Simulation summary

[DFT-r2SCAN] Cu3K2Br5 (space group C2/m): cell volume (20 atoms) = 512.0 Å³
[MACE-MPA-0 (machine-learned potential)] Cs3KTa3BiO12 (space group R-3m): unit cell volume (hexagonal axes, 60 atoms) = 888.0 Å³
[r2SCAN+U] vanadium monoxide (space group Cmcm): conventional cell volume = 79.84 Å³, number of atoms in the cell = 8, volume per atom = 9.980 Å³
[rVV10] MoWNbS6 (space group Cm): volume of the unit cell (Z = 2) = 340.1 Å³